Computed values

Crystal; Symmetry; Case; Method; Remark; Result
orthorhombic SrY2GeN4; Cmcm, No. 63; -; DFT-r2SCAN; -; "Vzz at the Ge nucleus -12.1 ×10²¹ V/m²; ηQ(Ge) 0.28; unsigned quadrupole coupling constant (QCC) of Ge 57.2 MHz; frequency of the uppermost Ge NQR line 9.47 MHz"
hexagonal MoMnP; P-62m, No. 189; -; DFT-r2SCAN; -; "unsigned quadrupole coupling constant (QCC) of Mn 20.1 MHz; frequency of the uppermost Mn NQR line 5.89 MHz"
2H-YCuO2; -; -1.6% isotropic strain within the (10-10) plane; DFT-r2SCAN; -; "min. optical phonon freq. at Γ (imag. as negative) 29.75 cm-1; lattice thermal conductivity at room temperature, averaged over x, y and z 17.18 W/(m K); lattice thermal conductivity perpendicular to the c axis at room temperature 16.51 W/(m K); κL,c(300 K) 18.53 W/(m K); isotopically pure lattice thermal conductivity κ_pure at room temperature, averaged over x, y and z 17.42 W/(m K)"
tetragonal Mn2HfGe4O12; P4/nbm, No. 125; -; r²SCAN+U; -; electron band mass 0.39 m₀
Ti3S4Te2; P-3m1; -2.25% biaxial strain in the (0001) plane; PBEsol+DMFT; -; "highest long-lived on-site d-electron moment in the paramagnetic (PM) phase 0.108 μB; largest equal-time local magnetic moment of any d shell 1.531 μB; mass enhancement m*/m 1.088"
monoclinic PtGe2Te2S2; C2/m, No. 12; temperature: 300 K; r²SCAN+rVV10; -; "cutoff frequency for 50% of the phonon heat transport 43 cm-1; cutoff frequency for 90% of the phonon heat transport 116 cm-1"
rhombohedral K3Sc3TcO8; R-3m, No. 166; -; DFT-r2SCAN; -; electron band mass 4.30 m₀
triclinic H2S·2HF; P1, No. 1; -; r²SCAN+rVV10; -; "minimum hydrogen–fluorine bond distance d_min 0.95 Å; minimum hydrogen–sulfur bond distance d_min 1.35 Å"
cubic NdSe (100)/rhombohedral RbLuSe2 (0001) Schottky contact; -; -; r²SCAN+rVV10 with HSE06 band edges; "this method failed a lab check: a barrier's change between two metals on one substrate; 4f levels left out"; "ΦBn 2.59 eV; ΦBp 0.0636 eV"
Ta2NbIn; P4/mmm; -; DFT-r2SCAN; -; "optical absorption per unit volume of a small spherical particle in water between 400 and 700 nm 10 μm²/μm³; optical absorption per unit volume of a small spherical particle in water between 700 and 1350 nm 3.7 μm²/μm³"
orthorhombic RaY2NiO5; Immm, No. 71; -; r²SCAN+U; -; "Y 4d electron count per atom (filled states) 1.3; centre of gravity of the occupied Y 4d states with respect to the top of the valence band -2.94 eV; Ni 3d electron count per atom (filled states) 8.2; centre of gravity of the occupied Ni 3d states with respect to the top of the valence band -2.93 eV; O 2p electron count per atom (filled states) 5.1; centre of gravity of the occupied O 2p states with respect to the top of the valence band -2.32 eV"
FrLiMgPo2; I-4m2; -; r²SCAN + SOC; -; "spin splitting of the valence band 9 meV; valence-band spin-splitting constant 0.21 eV Å; spin splitting ΔCB 1 meV; spin-splitting parameter α of the conduction band 0.15 eV Å"